Pt8Y3Ca (P3m1) by r²SCAN => bulk modulus 168 GPa
B2TeO5 (C2/c) by r²SCAN+rVV10 => bulk modulus 24 GPa
ZrRhZn2 (Pmmn) by r²SCAN => bulk modulus 141 GPa
Cd5ZnSe3TeS2 (Pm) by Stillinger-Weber (force field) => bulk modulus 57 GPa
Ag4CuRh (Pmmm) by r²SCAN => bulk modulus 128 GPa
YTeO (Cmce) by SevenNet-0 (machine-learned potential) => bulk modulus 86 GPa
ZrTiNi4Si4 (Cmmm) by PBEsol => bulk modulus 183 GPa
TcTa2K3O8F (Cmmm) by r²SCAN => bulk modulus 191 GPa
TaSc3N4 (Cmmm) by r²SCAN => bulk modulus 248 GPa
V2CrTe6 (C2/m) by r²SCAN+rVV10 => bulk modulus 35 GPa
Ga2Fe6B (P-62m) by r²SCAN => bulk modulus 161 GPa
PbCu2Y (Fm-3m) by PET-OMAD-S (machine-learned potential) => bulk modulus 81 GPa
Sn4Zn2Li3 (P63/mmc) by r²SCAN => bulk modulus 46 GPa
GdZnSbO (P4/nmm) by r²SCAN => bulk modulus 72 GPa
InSc2Te (P63/mmc) by r²SCAN => bulk modulus 62 GPa
Pt2SrS4 (P21/m) by r²SCAN => bulk modulus 57 GPa
TiAuZnGa (Pmmm) by r²SCAN => bulk modulus 132 GPa
CdAs2 (I4122), at 3 GPa by PET-OMAD-S (machine-learned potential) => bulk modulus 57 GPa
Mg2PtSn (P63/mmc) by r²SCAN => bulk modulus 94 GPa
IrCoTiGe (I-4m2) by r²SCAN => bulk modulus 233 GPa
FeSr2F7 (P21/c) by r²SCAN+U => bulk modulus 80 GPa
Ir4Mg7La3 (C2/m) by r²SCAN => bulk modulus 76 GPa
BaNbF7 (P21/m) by r²SCAN+rVV10 => bulk modulus 48 GPa
Mg2Sr2ON2 (R-3m) by r²SCAN => bulk modulus 99 GPa
ilmenite-type zinc metasilicate by r²SCAN => bulk modulus 215 GPa; vs expt.: bulk modulus 216 GPa (ilmenite, static compression XRD)
In2Ag2TeS3 (C2) by r²SCAN+rVV10 => bulk modulus 55 GPa
CuIrRuTa (Pmmm) by SevenNet-l3i5 (machine-learned potential) (remark: doubtful: it relaxed to a cell whose proportions differ from the given one's by over 8%) => bulk modulus 274 GPa
Zr4C2O (C2/m) by r²SCAN => bulk modulus 175 GPa
Ga2Zn2Sr (P4/nmm) by MACE-MPA-0 (machine-learned potential) => bulk modulus 45 GPa
Ga2SiTe (I-42d) by r²SCAN+rVV10 => bulk modulus 59 GPa
Au6Cu2Ge (C2/m) by r²SCAN => bulk modulus 134 GPa
Cd4SSe2Te (P4/mmm) by r²SCAN => bulk modulus 65 GPa